DFT results

MgHg3O4 in P-1 by r2SCAN+rVV10 => unit cell volume (80 atoms) 1189 Å³, volume per atom 14.86 Å³